First-principles data

| compound | space group | theory | result |
|---|---|---|---|
| In₃PdRh₂Y₃ | No. 189 | r²SCAN | volume of the conventional unit cell 192.1 Å³; number of atoms in the cell 9; volume per atom 21.35 Å³ |
| Fe2P-type CoNiP | - | r²SCAN | volume of the conventional unit cell 94.89 Å³; number of formula units Z 3 |
| PtRu₅ | No. 187 | GGA-PBE | volume of the conventional unit cell 84.57 Å³; number of formula units Z 1 |
| Mn₂Ta | No. 139 | GGA-PBEsol | volume of the conventional unit cell 77.13 Å³; number of formula units Z 2 |
| Li2Ba3ZrSi2O8(SO4)2 | P-3 | r²SCAN | volume of the conventional unit cell 378.3 Å³; number of atoms in the cell 26 |
| chalcopyrite MgN₂Si | No. 122 | r²SCAN | volume of the conventional unit cell 168.6 Å³; number of formula units Z 4 |
| A15 Mo₃Pt | No. 223 | GGA-PBE | volume of the conventional unit cell (Z = 2) 125.7 Å³ |
| Hg₂LaZn₂ | No. 139 | GGA-PBEsol | volume of the conventional unit cell (10 atoms) 215.1 Å³ |
| Cd₃Mg₃S₅Te | No. 156 | r2SCAN0 | volume of the conventional unit cell (Z = 1) 302.2 Å³ |
| Be3ZnTe4 | P-43m | GGA-PBEsol | volume of the conventional unit cell (8 atoms) 187.5 Å³ |
| K2FeGaO4 | I-4 | r2SCAN+rVV10 | volume of the conventional unit cell (16 atoms) 242.2 Å³; volume per atom 15.14 Å³ |
| C₃Cr₂Nb₂ | No. 63 | r²SCAN | volume of the conventional unit cell 303.2 Å³; number of formula units Z 4 |